DFT results

Within DFT (r2SCAN), wurtzite-derived ZnSiN2 is found to have an electronic contribution to the dielectric constant from r2SCAN of 4.79.

CuBeAlSi2S7 [P31] was studied in DFT (r2SCAN), where its electronic contribution to the dielectric constant from r2SCAN equals 4.86.

SiC [P42/mnm] was studied in DFT (r2SCAN), where its electronic contribution to the dielectric constant from r2SCAN equals 6.40. Experimentally, SiC (phase not stated) has an electronic permittivity of 6.7 (approximate).

Within DFT (r2SCAN), Mo6ThSe6S2 [R-3] is found to have an electronic contribution to the dielectric constant from r2SCAN of 14.97.

wolframite-type ScTaO4 [P2/c] was studied in DFT (r2SCAN), where its electronic contribution to the dielectric constant from r2SCAN equals 4.67.

Within DFT (r2SCAN), Ga3CuP2Te2 [P-4m2] is found to have an electronic contribution to the dielectric constant from r2SCAN of 10.76.

In2ZnGeN4 [I-4] was studied in DFT (r2SCAN), where its electronic contribution to the dielectric constant from r2SCAN equals 7.19.

KCN [P4mm] was studied in DFT (r2SCAN), where its electronic contribution to the dielectric constant from r2SCAN equals 2.18.

Within DFT (r2SCAN), Be4CdTe5 [I-4] is found to have an electronic contribution to the dielectric constant from r2SCAN of 7.11.

InZn2PSe2 [R3m] was studied in DFT (r2SCAN), where its electronic contribution to the dielectric constant from r2SCAN equals 7.29.

ordered Mg0.5Cd0.5Se [I-42d] was studied in DFT (r2SCAN), where its electronic contribution to the dielectric constant from r2SCAN equals 5.15.

Within DFT (r2SCAN), NbMg2N3 [Cc] is found to have an electronic contribution to the dielectric constant from r2SCAN of 7.52.

Hf2Lu2O7 [C2/m] was studied in DFT (r2SCAN), where its electronic contribution to the dielectric constant from r2SCAN equals 3.49.

AgHg2GaTe4 [I-42m] was studied in DFT (r2SCAN), where its electronic contribution to the dielectric constant from r2SCAN equals 12.09.